DFT results

Co1 Ge1 Zn1 in P4_2/mmc, #131 was studied in r2SCAN, where its J_s equals 0.054 T and its spin polarization of the density of states at the Fermi level equals 5 %. Within r2SCAN with HSE06 band edges, interstitial Cl (Cl_i) in elemental silicon-I (in the growth limit that most favours this defect) is found to have a formation energy with the Fermi level at midgap of 3.70 eV. Mn1 Pt5 Sb1 in P4/mmm, #123 was studied in r2SCAN, where its antimony 5p occupation number per atom equals 3.2 and its antimony 5p band centre (filled states only, Fermi level at zero) equals -4.70 eV. Al1 B2 Ti2 in Cmmm, #65 was studied in r2SCAN, where its rigidity modulus equals 159 GPa and its E equals 368 GPa.